Calculated properties

formula	space group	case	functional	electron binding energy with the Fermi level taken as zero [eV]	chemical shift of the core level [eV]	core-level shift in the initial-state approximation [eV]	screening contribution to the core-level shift [eV]
L12 LaPd3	Pm-3m	Pd 3d core level, reference: palladium, in space group 225	r2SCAN	335.91	0.83	0.06	0.76